DFT results

Q: What does r2SCAN meta-GGA give for Ti2MnIr2ZnAl2 (P-4m2)?
A: The electric field gradient (EFG) Vzz at aluminum nuclei is -0.86 ×10²¹ V/m², the asymmetry parameter η of the Al EFG tensor is 0.54, the size of the Al NMR quadrupolar coupling CQ is 3.04 MHz and the Al NQR frequency ν_NQR (highest line) is 0.866 MHz.

Q: What does r2SCAN meta-GGA give for Ag5BiF8 (I-4)?
A: The electric field gradient (EFG) Vzz at bismuth nuclei is 0.62 ×10²¹ V/m², the asymmetry parameter η of the Bi EFG tensor is 0.00, the size of the Bi NMR quadrupolar coupling CQ is 6.35 MHz and the Bi NQR frequency ν_NQR (highest line) is 1.06 MHz.